Calculated properties

* SnNbF6 (C2/m): r²SCAN θCW 0.26 K
* MnO(OH) (Pnma): r2SCAN+U θCW -162 K
* Co2 Hf1 Mg1 (No. 225): r²SCAN θCW -413 K
* I8 Na6 Ti1 (No. 166): r2SCAN+U+rVV10 θCW -0.86 K
* Mn1 Sb2 Sr2 (No. 62): r²SCAN θCW -558 K
* Ba3 Ir1 Mg1 O9 Ru1 (No. 164): r²SCAN θCW -215 K
* NiSn(BO3)2 (R-3): r2SCAN+U θCW 1.9 K
* Cl8 Fe2 Pb1 (No. 12): r2SCAN+U+rVV10 θCW -58 K
* Cr3 Ga1 N1 (No. 115): r²SCAN θCW -1810 K
* Cu2 F2 Na2 O7 P2 (No. 15): r2SCAN+U θCW -3.0 K